Simulation summary

DFT (r2SCAN) predicts that MnP-type palladium monogermanide (evaluated at temperature T = 300 K) has a third- to second-order force ratio F_3/F_2 in percent at classical thermal displacements of 21, a 100 × τ_4ph⁻¹/τ_total⁻¹ for heat-carrying modes of 7 and a wave-like tunneling share of κ_L in percent of 4.
r2SCAN+DMFT at 600 K with a fixed double counting predicts that Pd8Pb (I4/mmm) (double counting: fixed, bands: r2scan, kelvin: 600) has a share of the density of states projected onto magnetic ions at the poorer gap edge in dynamical mean-field theory (0 if there is no gap or a wide band sets it) of 0.00 %.
r2SCAN shifted to the HSE06 gap predicts that uranium oxysulfide (No. 198) has a linear absorption coefficient (direct transitions, 589 nm) of 0.00 per μm and an ideal solar cell efficiency for a 0.5 μm thick absorber with direct absorption only of 15.3 %.
r2SCAN and r2SCAN+rVV10 gives potassium tetrachlorozincate (No. 62) (remark: has imaginary modes) an electronic part of the relative permittivity (ε_el) of 2.53, a RI of 1.59, a birefringence magnitude of 0.027, a R (below E_g) of 0.052, an electronic polarizability of 15.5 Å³ per formula unit and a highest longitudinal-optic (LO) polar mode frequency of 342 cm^-1.